Calculated properties

With r²SCAN+rVV10, we obtain for trigonal Hg₃ZrSe₂Br₆ (space group P-3m1, #164) an electric field gradient Vzz at Br of 15.1 ×10²¹ V/m², an EFG asymmetry parameter η at the Br site of 0.38, a Br quadrupolar coupling constant CQ (absolute value) of 112 MHz and a position of the highest-frequency peak in the bromine NQR spectrum of 57.6 MHz.
With r²SCAN, we obtain for tetragonal La₂CuN₂F₂ (space group I4/mmm, #139) a width of the photon-energy range with hyperbolic dispersion of 0.97 eV and an avg. Im ε_inter for λ from 800 to 2500 nm of 1.1.
With r²SCAN+rVV10, we obtain for the cubic TiW(110) [bcc (110)]/orthorhombic Ir₂Si(010) interface a work per unit area to separate the interface into two free surfaces of 6.01 J m⁻², a shortest film–substrate distance of 2.47 angstrom and a contact potential of -0.508 eV.
With HSE06, we obtain for triclinic Nd₂(C₂O₄)₃·6H₂O (space group P-1, #2) (remark: 4f levels left out) a calculated lowest direct bandgap of 5.06 eV.
With r²SCAN, we obtain for the (0001) facet of trigonal KSc₆Hf₂N₉ (space group P-3m1, #164) (remark: may be polar) a γ_surf of 2.24 J m⁻².
With r²SCAN+rVV10, we obtain for monoclinic LiTlCl₄ (space group C2/m, #12) an average electron effective mass of 0.56 m_e.
With r²SCAN, we obtain for monoclinic CsGaSe₂ (space group C2/c, #15) (at 1 GPa) a lowest zone-center optical phonon frequency (negative if imaginary) of 31.44 cm^-1, an average electronic part of the relative permittivity of 4.225 and a direction-averaged n(0) of 2.055.
Calculations on monoclinic MgAgInSe₂S (space group Cm, #8) with CAM-B3LYP yield a calculated band gap of 3.81 eV.